Calculated properties

Compound & Space group & Method & Result \\
\hline
RuGdC₂ & Cmcm & r2SCAN & number of 2p electrons per carbon atom in filled states 3.1; occupied C 2p band center relative to the Fermi level -4.99 eV \\
cesium hexafluorohafnate (Cs₂HfF₆) & P-3m1 & r2SCAN & number of 5p electrons per cesium atom in filled states 5.9; occupied Cs 5p band centre relative to the VBM -3.83 eV; number of 5d electrons per hafnium atom in filled states 1.5; occupied Hf 5d band centre relative to the VBM -1.80 eV; number of 2p electrons per fluorine atom in filled states 5.6; occupied F 2p band centre relative to the VBM -0.84 eV \\
InPt₄Gd & F-43m & r2SCAN & number of 5d electrons per gadolinium atom in filled states 2.2; occupied Gd 5d band center relative to the Fermi level -3.56 eV; number of 4f electrons per gadolinium atom in filled states 7.1; occupied Gd 4f band center relative to the Fermi level -5.41 eV; number of 5d electrons per platinum atom in filled states 8.9; occupied Pt 5d band center relative to the Fermi level -3.51 eV \\
Ni₁₉Lu₅B₆ & P6/mmm & r2SCAN & number of 2p electrons per boron atom in filled states 2.7; occupied B 2p band center relative to the Fermi level -4.58 eV \\
CsTiPo2 & C2/c & r2SCAN+rVV10 & number of 5p electrons per cesium atom in filled states 6.0; occupied Cs 5p band centre relative to the VBM -8.95 eV; number of 3d electrons per titanium atom in filled states 2.8; occupied Ti 3d band centre relative to the VBM -1.26 eV; number of 6p electrons per polonium atom in filled states 4.7; occupied Po 6p band centre relative to the VBM -1.91 eV \\
Ga₂Ni₄La₂Ba & C2/m & r2SCAN & number of 3d electrons per nickel atom in filled states 8.9; occupied Ni 3d band center relative to the Fermi level -1.79 eV; number of 4s electrons per gallium atom in filled states 1.3; occupied Ga 4s band center relative to the Fermi level -6.79 eV; number of 4p electrons per gallium atom in filled states 2.6; occupied Ga 4p band center relative to the Fermi level -2.49 eV \\
GaMgBr₃ & Pnma & r2SCAN+rVV10 & number of 4s electrons per gallium atom in filled states 1.9; occupied Ga 4s band centre relative to the VBM -3.03 eV; number of 4p electrons per gallium atom in filled states 1.0; number of 4p electrons per bromine atom in filled states 5.6; occupied Br 4p band centre relative to the VBM -2.58 eV \\
Ni₆CrNb & Pmm2 & r2SCAN & number of 4d electrons per niobium atom in filled states 4.4; occupied Nb 4d band center relative to the Fermi level -3.33 eV; number of 3d electrons per chromium atom in filled states 5.1; occupied Cr 3d band center relative to the Fermi level -2.34 eV; number of 3d electrons per nickel atom in filled states 8.8; occupied Ni 3d band center relative to the Fermi level -2.13 eV \\